Computed values

PBEsol, harmonic run on cubic lithium magnesium platinum silicide (LiMgPtSi) (No. 216), element: Pt finished: ratio of the lowest phonon gap's upper edge to its lower (1 if there is no gap) by PBEsol = 1.46, zero-point energy by PBEsol = 44.8 meV per atom, vibrational entropy at 298 K by PBEsol = 110.8 J/(mol K), mean frequency of Pt's vibrations by PBEsol = 81 cm⁻¹, mean force constant of Pt by PBEsol = 101 N/m, root-mean-square displacement of Pt along one axis at 0 K by PBEsol = 0.0358 Å
PBEsol, harmonic run on orthorhombic TiMoSn intermetallic (No. 63), element: Sn finished: ratio of the lowest phonon gap's upper edge to its lower (1 if there is no gap) by PBEsol = 1, zero-point energy by PBEsol = 33.5 meV per atom, vibrational entropy at 298 K by PBEsol = 93.0 J/(mol K), mean frequency of Sn's vibrations by PBEsol = 145 cm⁻¹, mean force constant of Sn by PBEsol = 164 N/m, root-mean-square displacement of Sn along one axis at 0 K by PBEsol = 0.0335 Å
PBEsol, harmonic run on cubic NaBe13 intermetallic (No. 226), element: Na finished: ratio of the lowest phonon gap's upper edge to its lower (1 if there is no gap) by PBEsol = 1.02, zero-point energy by PBEsol = 89.0 meV per atom, vibrational entropy at 298 K by PBEsol = 151 J/(mol K), harmonic heat capacity at 298 K by PBEsol = 227 J/(mol K), mean frequency of Na's vibrations by PBEsol = 197 cm⁻¹, root-mean-square displacement of Na along one axis at 298 K by PBEsol = 0.096 Å
PBEsol, harmonic run on cubic Cs2KBi intermetallic (No. 216), element: K finished: ratio of the lowest phonon gap's upper edge to its lower (1 if there is no gap) by PBEsol = 1.24, zero-point energy by PBEsol = 10.3 meV per atom, vibrational entropy at 298 K by PBEsol = 246.8 J/(mol K), harmonic heat capacity at 298 K by PBEsol = 99.2 J/(mol K), mean frequency of K's vibrations by PBEsol = 85 cm⁻¹
PBEsol, harmonic run on orthorhombic copper nickel oxide (CuNi3O4) (No. 65) finished: ratio of the lowest phonon gap's upper edge to its lower (1 if there is no gap) by PBEsol = 1, zero-point energy by PBEsol = 50.0 meV per atom, vibrational entropy at 298 K by PBEsol = 182.4 J/(mol K), harmonic heat capacity at 298 K by PBEsol = 171.2 J/(mol K)
PBEsol, harmonic run on hexagonal zirconium tin boride (Zr2SnB2) (No. 187) finished: ratio of the lowest phonon gap's upper edge to its lower (1 if there is no gap) by PBEsol = 1.76, zero-point energy by PBEsol = 63.1 meV per atom, vibrational entropy at 298 K by PBEsol = 107.0 J/(mol K)
PBEsol, harmonic run on hexagonal PtIn intermetallic (No. 191) finished: ratio of the lowest phonon gap's upper edge to its lower (1 if there is no gap) by PBEsol = 1, zero-point energy by PBEsol = 21.2 meV per atom, vibrational entropy at 298 K by PBEsol = 85.4 J/(mol K), harmonic heat capacity at 298 K by PBEsol = 48.4 J/(mol K)
PBEsol, harmonic run on cubic cesium lanthanum rhenium oxide (Cs2LaReO6) (No. 225) finished: ratio of the lowest phonon gap's upper edge to its lower (1 if there is no gap) by PBEsol = 1.17, zero-point energy by PBEsol = 51.7 meV per atom, vibrational entropy at 298 K by PBEsol = 270 J/(mol K), harmonic heat capacity at 298 K by PBEsol = 208 J/(mol K)
PBEsol, harmonic run on trigonal barium calcium antimonide (BaCa2Sb2) (No. 164) finished: ratio of the lowest phonon gap's upper edge to its lower (1 if there is no gap) by PBEsol = 1.16, zero-point energy by PBEsol = 21.2 meV per atom, vibrational entropy at 298 K by PBEsol = 216.0 J/(mol K)
PBEsol, harmonic run on LiGaGe-type lithium zinc antimonide (LiZnSb), element: Sb finished: ratio of the lowest phonon gap's upper edge to its lower (1 if there is no gap) by PBEsol = 1, zero-point energy by PBEsol = 28.5 meV per atom, vibrational entropy at 298 K by PBEsol = 108.6 J/(mol K), mean frequency of Sb's vibrations by PBEsol = 113 cm⁻¹, mean force constant of Sb by PBEsol = 111 N/m, root-mean-square displacement of Sb along one axis at 0 K by PBEsol = 0.0396 Å
PBEsol, harmonic run on triclinic rubidium beryllium hydride (RbBe3H7) (No. 1) finished: ratio of the lowest phonon gap's upper edge to its lower (1 if there is no gap) by PBEsol = 1.04, zero-point energy by PBEsol = 152.7 meV per atom, vibrational entropy at 298 K by PBEsol = 138 J/(mol K), harmonic heat capacity at 298 K by PBEsol = 132 J/(mol K)
PBEsol, harmonic run on tetragonal LiTi2Al5 intermetallic (No. 123) finished: ratio of the lowest phonon gap's upper edge to its lower (1 if there is no gap) by PBEsol = 1.15, zero-point energy by PBEsol = 51.5 meV per atom, vibrational entropy at 298 K by PBEsol = 168.0 J/(mol K)
PBEsol, harmonic run on tetragonal sodium ruthenium arsenide (NaRuAs) (No. 129) finished: ratio of the lowest phonon gap's upper edge to its lower (1 if there is no gap) by PBEsol = 1.11, zero-point energy by PBEsol = 33.3 meV per atom, vibrational entropy at 298 K by PBEsol = 94.2 J/(mol K)
PBEsol, harmonic run on LuBe5 (P6/mmm), element: Lu finished: ratio of the lowest phonon gap's upper edge to its lower (1 if there is no gap) by PBEsol = 1.55, zero-point energy by PBEsol = 75.9 meV per atom, vibrational entropy at 298 K by PBEsol = 93.0 J/(mol K), mean frequency of Lu's vibrations by PBEsol = 114 cm⁻¹, mean force constant of Lu by PBEsol = 173 N/m, root-mean-square displacement of Lu along one axis at 0 K by PBEsol = 0.031 Å
PBEsol, harmonic run on orthorhombic calcium magnesium silicide (Ca3Mg4Si4) (No. 71) finished: ratio of the lowest phonon gap's upper edge to its lower (1 if there is no gap) by PBEsol = 1, zero-point energy by PBEsol = 38.8 meV per atom, vibrational entropy at 298 K by PBEsol = 306 J/(mol K)
PBEsol, harmonic run on NaVF6 (Fm-3m) finished: ratio of the lowest phonon gap's upper edge to its lower (1 if there is no gap) by PBEsol = 1.81, zero-point energy by PBEsol = 53.7 meV per atom, vibrational entropy at 298 K by PBEsol = 235.2 J/(mol K), harmonic heat capacity at 298 K by PBEsol = 162.4 J/(mol K)